DFT results

We ran DFT-r2SCAN on Co2 Ga2 Ni1 in Cmcm, No. 63 and found that its elastic constant (C11) is 226 GPa, its elastic constant (C12) is 154 GPa, its elastic constant (C13) is 161 GPa, its elastic constant (C22) is 295 GPa, its elastic constant (C23) is 71.4 GPa and its elastic constant (C33) is 306 GPa.
When Al4 Ba2 Cu1 Pd1 in Amm2, No. 38 is calculated with DFT-r2SCAN, the elastic constant (C11) is 102 GPa, the elastic constant (C12) is 32.6 GPa, the elastic constant (C13) is 28.3 GPa, the elastic constant (C22) is 117 GPa, the elastic constant (C23) is 29.7 GPa and the elastic constant (C33) is 74.3 GPa.
We ran DFT-r2SCAN on SnTa3(PO4)6 in R3 and found that its elastic constant (C11) is 150 GPa, its elastic constant (C12) is 33.5 GPa, its elastic constant (C13) is 53.4 GPa, its elastic constant (C33) is 69.7 GPa, its elastic constant (C44) is 57.0 GPa and its elastic constant (C14) is -11.8 GPa.
When La1 O3 in Cmcm, No. 63 is calculated with DFT-r2SCAN, the elastic constant (C11) is 202 GPa, the elastic constant (C12) is 51.0 GPa, the elastic constant (C13) is 81.6 GPa, the elastic constant (C22) is 112 GPa, the elastic constant (C23) is 80.6 GPa and the elastic constant (C33) is 182 GPa.
We ran r²SCAN+U on O14 Pb5 Ti5 in P1, No. 1 and found that its elastic constant (C45) is -9.4 GPa, its elastic constant (C46) is 3.1 GPa and its elastic constant (C56) is 18.2 GPa.
When Sr2PtAu in P21/m is calculated with DFT-r2SCAN, the elastic constant (C46) is -1.4 GPa.
When Li16Ta2ON8 in R-3 is calculated with DFT-r2SCAN, the elastic constant (C11) is 177 GPa, the elastic constant (C12) is 36.4 GPa, the elastic constant (C13) is 55.4 GPa, the elastic constant (C33) is 141 GPa, the elastic constant (C44) is 86.7 GPa and the elastic constant (C14) is -0.1 GPa.
We ran DFT-r2SCAN on BaNiSn6 in R-3m and found that its elastic constant (C11) is 101 GPa, its elastic constant (C12) is 32.6 GPa, its elastic constant (C13) is 34.9 GPa, its elastic constant (C33) is 82.9 GPa, its elastic constant (C44) is 21.9 GPa and its elastic constant (C14) is 18.0 GPa.
When Ge1 Ru1 S1 in Pmn21, No. 31 is calculated with DFT-r2SCAN, the elastic constant (C44) is 136 GPa, the elastic constant (C55) is 74.5 GPa and the elastic constant (C66) is 122 GPa.
When Ir3 Ni1 O6 in P2/m, No. 10 is calculated with r²SCAN+U, the elastic constant (C44) is 53.4 GPa, the elastic constant (C55) is 74.0 GPa, the elastic constant (C66) is 67.0 GPa, the elastic constant (C15) is -9.2 GPa, the elastic constant (C25) is -24.7 GPa and the elastic constant (C35) is -6.0 GPa.
When Al1 Ba3 Bi3 in Cmce, No. 64 is calculated with r²SCAN+rVV10, the elastic constant (C11) is 61.8 GPa, the elastic constant (C12) is 16.5 GPa, the elastic constant (C13) is 12.4 GPa, the elastic constant (C22) is 60.9 GPa, the elastic constant (C23) is 16.6 GPa and the elastic constant (C33) is 67.6 GPa.
We ran DFT-r2SCAN on wurtz-kesterite Li2CoSnS4 and found that its elastic constant (C11) is 79.2 GPa, its elastic constant (C12) is 24.7 GPa, its elastic constant (C13) is 25.4 GPa, its elastic constant (C22) is 71.7 GPa, its elastic constant (C23) is 33.5 GPa and its elastic constant (C33) is 61.1 GPa.
We ran r²SCAN+rVV10 on CrTi2Te6 in C2/m and found that its elastic constant (C44) is 20.4 GPa, its elastic constant (C55) is 12.7 GPa, its elastic constant (C66) is 22.1 GPa, its elastic constant (C15) is 4.4 GPa, its elastic constant (C25) is 2.7 GPa and its elastic constant (C35) is 8.8 GPa.
When Au1 Ba2 Ga3 in Fmmm, No. 69 is calculated with DFT-r2SCAN, the elastic constant (C11) is 76.6 GPa, the elastic constant (C12) is 27.3 GPa, the elastic constant (C13) is 34.4 GPa, the elastic constant (C22) is 65.4 GPa, the elastic constant (C23) is 28.2 GPa and the elastic constant (C33) is 77.4 GPa.
We ran r²SCAN+rVV10 on Ba2 Sn1 Te3 in C2/c, No. 15 and found that its elastic constant (C44) is 7.5 GPa, its elastic constant (C55) is 28.9 GPa, its elastic constant (C66) is 6.5 GPa, its elastic constant (C15) is -13.4 GPa, its elastic constant (C25) is 0.1 GPa and its elastic constant (C35) is 14.0 GPa.
We ran DFT-r2SCAN on Ag7 Al4 Mg1 in P-3m1, No. 164 and found that its elastic constant (C11) is 174 GPa, its elastic constant (C12) is 78.3 GPa, its elastic constant (C13) is 53.2 GPa, its elastic constant (C33) is 185 GPa, its elastic constant (C44) is 27.8 GPa and its elastic constant (C14) is -29.2 GPa.
When Pt6 Ti1 Zn5 in C2/m, No. 12 is calculated with DFT-r2SCAN, the elastic constant (C11) is 329 GPa, the elastic constant (C12) is 122 GPa, the elastic constant (C13) is 151 GPa, the elastic constant (C22) is 347 GPa, the elastic constant (C23) is 145 GPa and the elastic constant (C33) is 298 GPa.
We ran r²SCAN+U on FeRuO4 in P21/c and found that its elastic constant (C44) is 146 GPa, its elastic constant (C55) is 99.4 GPa, its elastic constant (C66) is 161 GPa, its elastic constant (C15) is 40.3 GPa, its elastic constant (C25) is -25.9 GPa and its elastic constant (C35) is 17.4 GPa.
When Zr2V4Zn3N3 in C2/c is calculated with DFT-r2SCAN, the elastic constant (C44) is 118 GPa, the elastic constant (C55) is 118 GPa, the elastic constant (C66) is 128 GPa, the elastic constant (C15) is -3.9 GPa, the elastic constant (C25) is -1.7 GPa and the elastic constant (C35) is 0.4 GPa.
When Mg2 Mn1 O6 W1 in R3, No. 146 is calculated with r²SCAN+U, the elastic constant (C11) is 267 GPa, the elastic constant (C12) is 116 GPa, the elastic constant (C13) is 81.8 GPa, the elastic constant (C33) is 243 GPa, the elastic constant (C44) is 58.5 GPa and the elastic constant (C14) is 17.1 GPa.
When Ba3 Mo1 O6 in C2/m, No. 12 is calculated with DFT-r2SCAN, the elastic constant (C44) is 36.3 GPa, the elastic constant (C55) is 44.1 GPa, the elastic constant (C66) is 7.8 GPa, the elastic constant (C15) is 7.8 GPa, the elastic constant (C25) is -10.6 GPa and the elastic constant (C35) is -19.6 GPa.
We ran DFT-r2SCAN on La2 O10 Te2 W1 in C2/c, No. 15 and found that its elastic constant (C11) is 109 GPa, its elastic constant (C12) is 49.5 GPa, its elastic constant (C13) is 65.7 GPa, its elastic constant (C22) is 127 GPa, its elastic constant (C23) is 75.1 GPa and its elastic constant (C33) is 185 GPa.
We ran DFT-r2SCAN on Ge1 In3 Sr2 in Cm, No. 8 and found that its elastic constant (C44) is 31.7 GPa, its elastic constant (C55) is 21.9 GPa, its elastic constant (C66) is 19.6 GPa, its elastic constant (C15) is -8.7 GPa, its elastic constant (C25) is 9.3 GPa and its elastic constant (C35) is -2.3 GPa.
When N6 Nb1 Ti5 in C2/m, No. 12 is calculated with DFT-r2SCAN, the elastic constant (C44) is 219 GPa, the elastic constant (C55) is 217 GPa, the elastic constant (C66) is 188 GPa, the elastic constant (C15) is -41.5 GPa, the elastic constant (C25) is 40.2 GPa and the elastic constant (C35) is 0.6 GPa.